{"formula": "monoclinic YBiFe6(BO3)8", "sg": "P2, #3", "xc": "HSE06", "theoretical band gap with spin-orbit coupling [eV]": 3.45}
{"formula": "trigonal Na2IrN", "sg": "P-3m1, #164", "xc": "r2SCAN", "theoretical band gap with spin-orbit coupling [eV]": 0.00}
{"formula": "cubic Ba4ScPu3O12", "sg": "Im-3m, #229", "xc": "r2SCAN", "theoretical band gap with spin-orbit coupling [eV]": 0.00}
{"formula": "Cu6ZnFe2Sn3S12", "sg": "I-4", "xc": "HSE06", "theoretical band gap with spin-orbit coupling [eV]": 1.39}
{"formula": "trigonal ZrNb3Sn2C2", "sg": "P3m1, #156", "xc": "r2SCAN", "theoretical band gap with spin-orbit coupling [eV]": 0.00}
{"formula": "monoclinic Ba4PtSn", "sg": "C2/c, #15", "xc": "r2SCAN", "theoretical band gap with spin-orbit coupling [eV]": 0.00}
{"formula": "hexagonal Hf3Pt2AuZn3", "sg": "P-62m, #189", "xc": "r2SCAN", "theoretical band gap with spin-orbit coupling [eV]": 0.00}
{"formula": "NbPt2Be", "sg": "P4/mmm", "xc": "r2SCAN", "theoretical band gap with spin-orbit coupling [eV]": 0.00}
{"formula": "rhombohedral Sb16S3", "sg": "R-3m, #166", "xc": "HSE06", "theoretical band gap with spin-orbit coupling [eV]": 0.00}
{"formula": "rhombohedral AuBi2As", "sg": "R3m, #160", "xc": "HSE06", "theoretical band gap with spin-orbit coupling [eV]": 0.00}
{"formula": "Zr6NiSb2", "sg": "P-62m", "xc": "r2SCAN", "theoretical band gap with spin-orbit coupling [eV]": 0.00}
{"formula": "Rh2HfGa", "sg": "Fm-3m", "xc": "r2SCAN", "theoretical band gap with spin-orbit coupling [eV]": 0.00}
{"formula": "CuIn0.5B0.5S2", "sg": "I-42d, #122", "case": "random solid solution", "xc": "HSE06", "theoretical band gap with spin-orbit coupling [eV]": 2.08}
{"formula": "monoclinic PdAu3I8", "sg": "C2/m, #12", "xc": "r2SCAN+rVV10", "theoretical band gap with spin-orbit coupling [eV]": 0.00}
{"formula": "trigonal PdCrIrO6", "sg": "P-31c, #163", "xc": "r2SCAN", "theoretical band gap with spin-orbit coupling [eV]": 0.00}
{"formula": "tetragonal LaOTeSe2", "sg": "P4/nmm, #129", "xc": "HSE06", "theoretical band gap with spin-orbit coupling [eV]": 0.00}
{"formula": "InPAs (As fraction 0.622)", "sg": "F-43m, #216", "case": "random solid solution", "xc": "HSE06", "theoretical band gap with spin-orbit coupling [eV]": 0.70, "theoretical gap bowing [eV]": 0.09}
{"formula": "cubic Co7Pt", "sg": "Fm-3m, #225", "xc": "r2SCAN", "theoretical band gap with spin-orbit coupling [eV]": 0.00}
{"formula": "tetragonal Rb9Ca5GaBr10F10", "sg": "I4, #79", "xc": "HSE06", "theoretical band gap with spin-orbit coupling [eV]": 4.92}
{"formula": "tetragonal Zr2Pt2In", "sg": "P4/mbm, #127", "xc": "r2SCAN", "theoretical band gap with spin-orbit coupling [eV]": 0.00}
{"formula": "orthorhombic Li2TaO3", "sg": "Immm, #71", "xc": "r2SCAN", "theoretical band gap with spin-orbit coupling [eV]": 0.00}
{"formula": "orthorhombic LaInSnGe", "sg": "Pmmm, #47", "xc": "r2SCAN", "theoretical band gap with spin-orbit coupling [eV]": 0.00}
{"formula": "cubic Cs4SnGe3Cl12", "sg": "Im-3m, #229", "xc": "r2SCAN+rVV10", "theoretical band gap with spin-orbit coupling [eV]": 0.59}
{"formula": "cubic LiMoOsAl", "sg": "F-43m, #216", "xc": "HSE06", "theoretical band gap with spin-orbit coupling [eV]": 0.00}
{"formula": "orthorhombic La4GeTe3", "sg": "Cmmm, #65", "xc": "HSE06", "theoretical band gap with spin-orbit coupling [eV]": 0.00}
{"formula": "tetragonal Y2CoIr4Si3", "sg": "P-4m2, #115", "xc": "r2SCAN", "theoretical band gap with spin-orbit coupling [eV]": 0.00}
{"formula": "tetragonal NbFe4Pt5", "sg": "P4/mmm, #123", "xc": "r2SCAN", "theoretical band gap with spin-orbit coupling [eV]": 0.00}
{"formula": "orthorhombic RhPtZnGa", "sg": "Pmmm, #47", "xc": "r2SCAN", "theoretical band gap with spin-orbit coupling [eV]": 0.00}
{"formula": "tetragonal Mg2RuPt9", "sg": "P4/mmm, #123", "xc": "r2SCAN", "theoretical band gap with spin-orbit coupling [eV]": 0.00}
{"formula": "orthorhombic Ba2Pt8As", "sg": "Amm2, #38", "xc": "r2SCAN", "theoretical band gap with spin-orbit coupling [eV]": 0.00}
{"formula": "AgAuZn14", "sg": "Amm2", "xc": "r2SCAN", "theoretical band gap with spin-orbit coupling [eV]": 0.00}
{"formula": "triclinic NaGeSi12C12H9", "sg": "P1, #1", "xc": "HSEsol", "theoretical band gap with spin-orbit coupling [eV]": 3.48, "density [g/cm³]": 2.40, "energy above competing phases [meV/atom]": 52}